DFT results

Zr5C2N3 (I4/mmm, No. 139) | DFT (PBEsol) | volume of the unit cell 243.6 Å³ | number of formula units Z 2 | volume per atom 12.18 Å³
CaPbC4N4S4 (C2, No. 5) | r2SCAN+SOC | cell volume 508.9 Å³ | number of formula units Z 2
tin dioxide (SnO2) (P3_121, No. 152) | MACE-MPA-0 (machine-learned potential) | volume of the conventional unit cell (Z = 3) 174.2 Å³ | volume per atom 19.35 Å³
Ba4RhP (P-1) | PET-OMat-S (machine-learned potential) | unit cell volume 296.0 Å³ | number of atoms in the cell 6